Calculated properties

Within DFT-PBE, Hg$_2$SeTe (R3m, no. 160) is found to have a conventional cell volume (hexagonal axes) of 404.4 Å³ and a number of formula units Z of 3.